Computed values

According to PBEsol+DMFT at 600 K, paramagnetic, CrO6SrTe (space group Cc) (double counting: following, kelvin: 600) has a paramagnet's largest lasting local moment along one axis by DMFT of 2.0 μB and a largest instantaneous local moment along one axis by DMFT of 2.33 μB. At the PBEsol+DMFT at 600 K, paramagnetic level, Cl4Li2Mn (space group I4/mmm) shows a paramagnet's largest lasting local moment along one axis by DMFT of 4.9 μB and a gap of the paramagnet by DMFT of 4.8 eV. At the PBEsol+DMFT at 600 K, paramagnetic level, Br6Li2Tc (space group C2/m) (double counting: following, kelvin: 600) shows a paramagnet's largest lasting local moment along one axis by DMFT of 2.8 μB and a largest instantaneous local moment along one axis by DMFT of 3.05 μB. According to PBEsol+DMFT at 600 K, paramagnetic, FeLiO4Ru (space group Imma) (double counting: following, kelvin: 600) has a paramagnet's largest lasting local moment along one axis by DMFT of 4.6 μB and a largest instantaneous local moment along one axis by DMFT of 4.68 μB.